1. LiSi2N3 in #36, point defect N_Si: r2SCAN with HSE06 band edges transition level above valence band (-2/-3) 4.17 eV, transition level below conduction band (-2/-3) 2.33 eV
2. HfZrIn in #194: PET-OMAD-S (machine-learned potential) elastic Debye temperature 263.1 K